Calculated properties

Crystal & Symmetry & Theory & Wavelength (dip in reflectance) [nm] & Reflectance (dip in reflectance) [%] \\
\hline
WFe2Zn & Fm-3m & r²SCAN & 480 & 50 \\
CaCo4Ge4Y & #123 & r²SCAN & 550 & 41 \\